Simulation summary

Task: estimate the r2SCAN+rVV10 result for SnSbSe₂ (#11).
Answer: average volume per atom 28.1 Å³/atom

Q: What does r2SCAN+rVV10 give for Lu₂Y₂C₃ (lutetium yttrium carbide) (#65)?
A: The average volume per atom is 17.8 Å³/atom.

Task: estimate the SevenNet-l3i5 (machine-learned potential) result for TiVSi₄ (titanium vanadium silicide) (#12).
Answer: average volume per atom 13.7 Å³/atom

Q: What does r²SCAN give for ordered Mg₃As₀.₅P₁.₅ (#206)?
A: The average volume per atom is 22.1 Å³/atom.